r²SCAN run on amorphous zirconium-titanium-nickel (54 at.% Zr, 24 at.% Ti and 22 at.% Ni) (remark: a learned potential made the glass) finished: isochoric specific heat capacity from harmonic phonons at 500 K = 0.332 J/(g K), isochoric specific heat capacity from harmonic phonons at 600 K = 0.334 J/(g K)
r2SCAN+rVV10 run on amorphous germanium-selenium-sulfur (47 at.% Ge, 21 at.% Se and 32 at.% S) (remark: a learned potential made the glass) finished: isochoric specific heat capacity from harmonic phonons at 100 K = 0.251 J/(g K), isochoric specific heat capacity from harmonic phonons at 150 K = 0.314 J/(g K), isochoric specific heat capacity from harmonic phonons at 200 K = 0.348 J/(g K), isochoric specific heat capacity from harmonic phonons at 250 K = 0.367 J/(g K), isochoric specific heat capacity from harmonic phonons at 300 K = 0.379 J/(g K), isochoric specific heat capacity from harmonic phonons at 400 K = 0.391 J/(g K)